We ran HSE06 hybrid DFT on La on Sr's site in Sr2CaO3 (P-3m1) and found that its trap level E_t − E_v (+1/0) is 4.84 eV and its trap depth E_c − E_t (+1/0) is 0.03 eV.
We ran r2SCAN meta-GGA on the (100) surface of orthorhombic CaSc2S4 (Pnma, #62) (Ca termination above S) and found that its outward relaxation of surface Ca atoms relative to the slab center is -0.57 Å.
We ran r²SCAN shifted to the HSE06 gap on monoclinic Ca3Si2As4 (P21/c, #14) and found that its refractive index along the b axis at 589 nm is 3.52, its index of refraction at 3° to the a-axis for a wavelength of 589 nm is 3.60 and its refractive index approximately perpendicular to (001) at a wavelength of 589 nm is 3.86.
We ran HSE06 hybrid DFT on rhombohedral TbCr3(BO3)4 (R32, #155) (remark: 4f moments left out) and found that its largest absolute integrated magnetization in any Cr atomic sphere is 2.46 μ_B.
When CaIrZnAl (Amm2) is calculated with r2SCAN meta-GGA, the plasma frequency ω_p is 3.70 eV, the root-mean-square Fermi velocity is 5.27 ×10⁵ m/s, the ρ_0 × λ is 21.2 ×10⁻¹⁶ Ω m², the minimum plasma frequency is 1.98 eV, the plasma frequency along the direction where it is highest is 4.61 eV and the electrical resistivity times electron mean free path (ρ·λ) for transport along the best axis is 13.7 ×10⁻¹⁶ Ω m².
We ran DFT (PBEsol) on tetragonal Ba2Au3In4Ga (P-4m2, #115) (biaxially strained by -1% in the (100) plane) and found that its atomic volume is 25.3 Å3/atom.
We ran r2SCAN meta-GGA on tetragonal ordered Mg0.5Zn0.5Al (I-4m2, #119) and found that its V_zz(Mg) is -0.08 ×10²¹ V/m², its Mg quadrupolar asymmetry parameter η_Q is 0.00, its unsigned quadrupole coupling constant (QCC) of Mg is 0.403 MHz, its position of the highest-frequency peak in the magnesium NQR spectrum is 0.121 MHz, its V_zz(Zn) is 0.44 ×10²¹ V/m² and its Zn quadrupolar asymmetry parameter η_Q is 0.00.
When Ta2WMo3 (Amm2) is calculated with DFT (PBEsol), the lowest optical phonon frequency at Γ (imaginary shown as negative) is 123.5 cm^-1, the EPC constant λ is 0.250 and the mean free path of electrons at 300 K is 18.23 nm.
When the (001) surface of orthorhombic Y3SiS2 (Immm, #71) (YS termination above YSi) is calculated with r2SCAN meta-GGA, the scalar surface stress ½ Tr f (positive if tensile) is 0.4 N/m.
We ran r²SCAN+rVV10 with HSE06 band edges on SnO/MoTeS bilayer and found that its ΔE_c (SnO relative to MoTeS) is 2.38 eV.
When YTaFe4 (F-43m) is calculated with r2SCAN meta-GGA, the bulk elastic modulus is 131 GPa.
When the (001) surface of monoclinic Hf2Ni3Cu4 (C2/m, #12) (thickness t = 18.1 Å) is calculated with vdW-DF-C09 (remark: doubtful: it includes the strain energy of another functional's geometry), the γ_surf is 2.27 J/m².
We ran r2SCAN meta-GGA on YOS (Cmce) and found that its elastic stiffness constant C44 is 92.1 GPa, its elastic stiffness constant C55 is 32.8 GPa and its elastic stiffness constant C66 is 32.3 GPa.
We ran r2SCAN meta-GGA on orthorhombic CuZnAuO4 (Imma, #74) and found that its calculated smallest direct band-gap energy E_g,dir is 0.71 eV and its calculated energy gap including spin-orbit interaction is 0.21 eV.
When monoclinic Ga(SO4)F (C2/c, #15) (absolute temperature 300 K) is calculated with r2SCAN meta-GGA, the median MFP of heat-carrying phonons is 27 nm, the median v_g (heat carriers) is 3.3 km/s and the median τ_ph (heat carriers) is 6.5 ps.
When monoclinic TeSe2 (C2, #5) is calculated with r²SCAN+D3(BJ), the density is 5.477 g/cm^3 and the β angle of the conventional unit cell is 91.18 deg.
When rhombohedral YGaO3 (R32, #155) is calculated with DFT (PBEsol), the n_avg (long-wavelength limit, mean over directions) is 2.113 and the optical anisotropy Δn (n_e − n_o) is -0.080.
When monoclinic C4H10F4SiS2 (P21/c, #14) is calculated with DFT-LDA, the formation energy per atom is -1.01 eV atom⁻¹.
When monoclinic Mg2Pd3Au2 (C2/m, #12) is calculated with r2SCAN meta-GGA, the shear modulus is 42.7 GPa, the modulus of elasticity is 115 GPa, the Poisson's ratio is 0.35, the density is 11.2 g/cm^3, the bulk modulus (K) is 129 GPa and the universal anisotropy factor A_U is 0.89.
When trigonal VBO4 (P3121, #152) is calculated with r²SCAN+U, the shear modulus is 40 GPa and the modulus of elasticity is 87 GPa.
We ran r2SCAN meta-GGA on La3Pd7Ga4 (C2/m) and found that its width of the energy range where the principal components of Re ε differ in sign is 0.00 eV and its mean interband ε″ (800–2500 nm) is 38.
We ran r²SCAN shifted to the HSE06 gap + spin-orbit coupling on rhombohedral PbZrO3 (R-3, #148) and found that its lowest photon energy with direct absorption coefficient α_dir ≥ 1 μm⁻¹ is 4.04 eV, its calculated energy difference ΔE (absorption onset minus band gap) is 0.42 eV, its lowest photon energy with direct absorption coefficient α_dir ≥ 10 μm⁻¹ is 4.29 eV, its direct-transition absorption coefficient α(589 nm) is 0.00 per μm and its ideal solar conversion efficiency of a 0.5 micron thick PV cell without phonon-assisted absorption is 0.0 %.
We ran r²SCAN + spin-orbit coupling on electron transport in B1 CaTe and found that its maximum S²σ/τ at 300 K is 11 ×10¹⁰ W/(m K² s), its maximum S²σ/τ at 600 K is 29 ×10¹⁰ W/(m K² s) and its maximum S²σ/τ at 900 K is 52 ×10¹⁰ W/(m K² s).
When rhombohedral Zr2Ru3Sb2 (R3m, #160) is calculated with r²SCAN + spin-orbit coupling (remark: The undoped crystal's own electrons and holes change the coefficient by 10 μV/K or more up to 10¹⁸ per cm³ at 600 K and up to 10¹⁹ at 900 K, and the second set's often at heavier doping and lower temperature too. Those values hang on the gap, and on giving electrons and holes the same relaxation time. HSE06 gives these bands a gap of 1.15 eV), the S_undoped(600 K) with DOS scattering is 584 μV K⁻¹ and the S_undoped(900 K) with DOS scattering is 389 μV K⁻¹.